First-principles data

compound; space group; system; functional; remark; result; measured
Ti-Mo-Pd compound Ti2MoPd; No. 123; -; DFT (r2SCAN); -; "mass density 7.92 g/cc; ΔE vs. competing phases -49 meV per atom; crystal binding energy relative to isolated atoms 5.20 eV atom⁻¹; D(EF) 0.61 per eV per atom"; -
sodium calcium gadolinium fluoride NaCa6GdF16; No. 187; -; DFT (r2SCAN); -; "mass density 4.12 g/cc; ΔE vs. competing phases 183 meV per atom"; -
nickel gallium germanide Ni2GaGe; No. 25; no spin; DFT (r2SCAN); -; "mass density 7.77 g/cc; crystal binding energy relative to isolated atoms 4.28 eV atom⁻¹; D(EF) 0.582 per eV per atom"; -
V-Ni-Al compound V3Ni12Al; No. 187; -; DFT (r2SCAN); -; "mass density 8.43 g/cc; ΔE vs. competing phases 13 meV per atom; crystal binding energy relative to isolated atoms 4.86 eV atom⁻¹; D(EF) 0.52 per eV per atom"; -
Cu2CdGeTe3Se; No. 8; -; r2SCAN+rVV10; -; "mass density 6.00 g/cc; ΔE vs. competing phases 25 meV per atom; crystal binding energy relative to isolated atoms 3.22 eV atom⁻¹"; -
LuFe4As2; P42/mnm; -; DFT (r2SCAN); -; "mass density 8.76 g/cc; ΔE vs. competing phases 114 meV per atom; crystal binding energy relative to isolated atoms 4.51 eV atom⁻¹; D(EF) 0.44 per eV per atom"; -
yttrium tantalum boride YTaB4; No. 191; -; DFT (r2SCAN); -; "mass density 8.39 g/cc; ΔE vs. competing phases -50 meV per atom; crystal binding energy relative to isolated atoms 6.90 eV atom⁻¹; D(EF) 0.15 per eV per atom"; -
amorphous Hf77Si23 oxide; -; -; r2SCAN+rVV10; a learned potential made the glass; "ρ 7.714 g/cc; E 121.414 GPa; cation coordination number (mean) 5.833; mean bond length 2.036 Å; formation energy -3.526 eV atom⁻¹"; -
Zn-Sn compound ZnSn2; No. 140; -; r2SCAN+rVV10; -; "mass density 7.35 g/cc; ΔE vs. competing phases 151 meV per atom; crystal binding energy relative to isolated atoms 2.69 eV atom⁻¹; D(EF) 0.37 per eV per atom"; -
Mn-Co-In compound MnCo2In3; No. 123; -; DFT (r2SCAN); -; "mass density 8.880 g/cc; average distance from each atom to its closest neighbor 2.726 Å; cell parameter a 3.113 Å; lattice constant c 9.982 Å; average first-shell bond length around the In site 2.865 Å"; -
GaAl2P3; Amm2; -; DFT (r2SCAN); -; "mass density 2.84 g/cc; ΔE vs. competing phases 121 meV per atom; crystal binding energy relative to isolated atoms 3.91 eV atom⁻¹"; -
Co-Fe-Pt compound Co3Fe2Pt; No. 156; -; DFT (r2SCAN); -; "mass density 10.94 g/cc; average distance from each atom to its closest neighbor 2.485 Å; cell parameter a 2.640 Å; lattice constant c 12.16 Å; ⟨dNN⟩ (Co site, 12-fold coordination) 2.569 Å"; -
ScWN3; R3c; -; DFT (r2SCAN); -; "mass density 7.78 g/cc; crystal binding energy relative to isolated atoms 6.38 eV atom⁻¹"; -
a-Al2O3-Y2O3-SiO2 (molar ratio 47:27:26.1); -; -; r2SCAN+rVV10; a learned potential made the glass; ρ 3.77 g/cc; -
Na2AlI3; Immm; -; DFT (r2SCAN); -; "mass density 3.586 g/cc; average distance from each atom to its closest neighbor 3.240 Å; cell parameter a 4.616 Å; b 6.536 Å; lattice constant c 13.93 Å; ⟨dNN⟩ (Al site, 6-fold coordination) 3.311 Å"; -
pyrochlore Tb2Ti2O7; -; -; DFT (r2SCAN); -; "mass density 6.74 g/cc; ΔE vs. competing phases 16 meV per atom"; density = 6700 kg/m³
barium gallium fluoride BaGaF5; No. 19; -; DFT (r2SCAN); -; "mass density 5.14 g/cc; ΔE vs. competing phases -77 meV per atom; crystal binding energy relative to isolated atoms 4.85 eV atom⁻¹"; -
V3Co2Ga3; P-62m; -; DFT (r2SCAN); -; "mass density 7.681 g/cc; average distance from each atom to its closest neighbor 2.498 Å; cell parameter a 6.684 Å; lattice constant c 2.681 Å; ⟨dNN⟩ (V site, 12-fold coordination) 2.614 Å"; -
Sc5S4Cl2; No. 164; -; DFT (r2SCAN); -; "mass density 3.30 g/cc; ΔE vs. competing phases 17 meV per atom; crystal binding energy relative to isolated atoms 5.29 eV atom⁻¹; D(EF) 0.56 per eV per atom"; -
aluminum oxide Al2O3; No. 12; -; DFT (r2SCAN); -; "mass density 3.84 g/cc; ΔE vs. competing phases 55 meV per atom; crystal binding energy relative to isolated atoms 6.39 eV atom⁻¹"; "density = 3.56 g/cm³ (θ, monoclinic); Al2O3 (phase not stated): cohesive energy = 730 kcal/mol"
amorphous Si65Al23Ba12 oxynitride with 19% N; -; -; r2SCAN+rVV10; a learned potential made the glass; ρ 3.09 g/cc; -
Ti-Nb-Pd compound Ti6Nb5Pd; No. 71; -; DFT (r2SCAN); -; mass density 6.97 g/cc; -
Li4Ni3MnFe2W2O16; No. 8; -; r2SCAN+U; -; "mass density 5.77 g/cc; ΔE vs. competing phases 61 meV per atom"; -
bismuth protactinium chloride BiPaCl8; No. 62; -; rev-vdW-DF2; -; "mass density 3.71 g/cc; ΔE vs. competing phases 48 meV per atom"; -
barium bismuth cadmium oxide Ba2BiCdO6; No. 87; -; DFT (r2SCAN); -; "mass density 7.44 g/cc; ΔE vs. competing phases 63 meV per atom; crystal binding energy relative to isolated atoms 4.28 eV atom⁻¹; D(EF) 0.42 per eV per atom"; -
KSbO2; No. 15; -; r2SCAN+rVV10; -; "mass density 4.43 g/cc; ΔE vs. competing phases -36 meV per atom; crystal binding energy relative to isolated atoms 4.03 eV atom⁻¹"; -
titanium niobium oxide TiNb2O4; No. 1; -; r2SCAN+U; -; "mass density 6.00 g/cc; ΔE vs. competing phases 41 meV per atom"; -
ScNbSe4; P-3m1; -; r2SCAN+rVV10; -; "mass density 5.11 g/cc; ΔE vs. competing phases 213 meV per atom; crystal binding energy relative to isolated atoms 4.76 eV atom⁻¹; D(EF) 0.54 per eV per atom"; -
a-S28Ge27Te24Se21; -; -; r2SCAN+rVV10; a learned potential made the glass; "ρ 4.065 g/cc; E 17.348 GPa; mean coordination number 2.567; mean bond length 2.404 Å; formation energy -0.156 eV atom⁻¹"; -
potassium indium selenide KIn3Se3; No. 58; -; r2SCAN+rVV10; -; "mass density 5.26 g/cc; ΔE vs. competing phases 2 meV per atom; crystal binding energy relative to isolated atoms 3.24 eV atom⁻¹"; -
NaSrNbVO6; No. 43; -; DFT (r2SCAN); -; "mass density 4.90 g/cc; ΔE vs. competing phases 33 meV per atom; crystal binding energy relative to isolated atoms 5.97 eV atom⁻¹"; -
V-Co-Be compound VCo3Be2; No. 65; -; DFT (r2SCAN); -; "mass density 7.03 g/cc; ΔE vs. competing phases 64 meV per atom; crystal binding energy relative to isolated atoms 4.60 eV atom⁻¹; D(EF) 0.08 per eV per atom"; -